formula & space group & theory & remark & result & lab value \\
\hline
Sr2Pd3Bi2 & #12 & r2SCAN+rVV10 & - & E_hull 95 meV atom⁻¹; E_coh 3.84 eV per atom; DOS at the Fermi level 0.44 per eV per atom; bare electronic specific heat coefficient γ 7.28 mJ/(mol K²); crystallographic density D_x 8.85 g/cm^3; formation energy E_f calculated with spin–orbit coupling (SOC) -0.624 eV per atom & - \\
antiperovskite Sr3SnO & Pm-3m & r2SCAN+rVV10 & - & constant-volume heat capacity at 50 K 51.0 J/(mol K); constant-volume heat capacity at 100 K 88.0 J/(mol K); constant-volume heat capacity at 200 K 111.5 J/(mol K); constant-volume heat capacity at 298 K 118.5 J/(mol K); constant-volume heat capacity at 600 K 123.0 J/(mol K); constant-volume heat capacity at 1000 K 124.0 J/(mol K) & - \\
Co2PdPt9 & #123 & r2SCAN & - & E_hull 0.0 meV atom⁻¹; E_coh 5.50 eV per atom; DOS at the Fermi level 0.85 per eV per atom; bare electronic specific heat coefficient γ 24.1 mJ/(mol K²); crystallographic density D_x 18.63 g/cm^3; formation energy E_f calculated with spin–orbit coupling (SOC) -0.101 eV per atom & - \\
hematite (iron(III) oxide) (Fe2O3) & - & r2SCAN+U & - & constant-volume heat capacity at 50 K 7.5 J/(mol K); constant-volume heat capacity at 100 K 32.0 J/(mol K); constant-volume heat capacity at 200 K 74.0 J/(mol K); constant-volume heat capacity at 298 K 95.5 J/(mol K); constant-volume heat capacity at 600 K 116.0 J/(mol K); constant-volume heat capacity at 1000 K 121.5 J/(mol K) & heat capacity = 103.9 J/(mol K) (haematite) \\
iron-cobalt-boron glass (76 at.% Fe, 14 at.% Co and 10 at.% B) & - & r2SCAN & a learned potential made the glass; some cells are partly ordered & phonon entropy at room temperature 3.24 k_B per atom; E_ZPE 42.7 meV atom⁻¹ & - \\
ordered Ta0.75Nb0.25 & #63 & PBEsol+DMFT & - & coefficient of the T-linear term in the electronic heat capacity 3.609 mJ/(mol K²) & - \\
Cr3B2 & #127 & r2SCAN & - & phonon entropy at 50 K 1.0 J/(mol K); phonon entropy at 100 K 10.0 J/(mol K); phonon entropy at 200 K 42.5 J/(mol K); phonon entropy at 298 K 74.5 J/(mol K); phonon entropy at 600 K 147.5 J/(mol K); phonon entropy at 1000 K 207.5 J/(mol K) & - \\
ZrNb3Se8 & #166 & PBEsol+DMFT & - & coefficient of the T-linear term in the electronic heat capacity 15.24 mJ/(mol K²) & - \\